Crystal & Space group & Functional & Volume of the unit cell (8 atoms) [Å³] \\
\hline
Nb$_{5}$VNi$_{2}$ intermetallic & P-4m2 & DFT (r2SCAN) & 125.5 \\